## hexagonal MoWPt4 (space group P6/mmm)
PBEsol+DMFT results
electronic specific heat coefficient: 10.812 mJ/(mol K²)